Computed values

* cubic indium arsenide (110) covered by tetragonal copper aluminum ditelluride (110): HSE06 valence-band offset (CuAlTe₂ minus InAs) 0.06 eV
* tetragonal MoOBr₂ (No. 132): r2SCAN+U+rVV10 degree of spin polarisation of a current flowing in the best direction 0.00 %, largest altermagnetic splitting between spin-up and spin-down bands 0.00 eV, average AM spin splitting 0.000 eV, stabilization energy of the best altermagnetic state over the best non-altermagnetic state -1.0 meV per magnetic atom
* high-BaSi₂O₅, O-site C (C_O), 8f lattice site located at 0.24, 0.44, 0.78: HSE06 transition level ε(2+/+) measured from the VBM 1.54 eV, transition level ε(2+/+) measured down from the CBM 5.03 eV, transition level ε(+/0) measured from the VBM 3.55 eV, transition level ε(+/0) measured down from the CBM 3.02 eV, transition level ε(0/-) measured from the VBM 3.68 eV, transition level ε(0/-) measured down from the CBM 2.90 eV
* monoclinic Bi₂NiRhO₈ (No. 10): HSE06 largest absolute integrated magnetization in any Ni atomic sphere 1.68 μ_B, largest absolute integrated magnetization in any Rh atomic sphere 0.58 μ_B
* Sr2ZnPN (P21/m), electrons: r2SCAN+SOC (remark: The undoped crystal's own electrons and holes change the coefficient by 10 μV/K or more up to 10¹⁸ per cm³ at 900 K, and the second set's often at heavier doping and lower temperature too. Those values hang on the gap, and on giving electrons and holes the same relaxation time. r2SCAN usually makes a gap too narrow. HSE06 gives these bands a gap of 1.69 eV) Seebeck coefficient at 600 K and a carrier concentration of 1e+18 cm⁻³ -674 μV/K, Seebeck coefficient at 600 K and a carrier concentration of 1e+19 cm⁻³ -476 μV/K, Seebeck coefficient at 600 K and a carrier concentration of 1e+20 cm⁻³ -280 μV/K, Seebeck coefficient at 600 K and a carrier concentration of 1e+21 cm⁻³ -102 μV/K
* TiW3S4Se4 (P3m1): MACE-MPA-0 (machine-learned potential) (remark: doubtful: it includes the strain energy of another functional's geometry) formation enthalpy -0.75 eV per atom
* monoclinic Tl₂Cu₂PuSe₄ (No. 12): r2SCAN+rVV10 formation enthalpy -0.81 eV per atom
* film of scandium monogermanide on 6H-SiC(0001̄): r2SCAN specific interface energy γi 1.69 J/m^2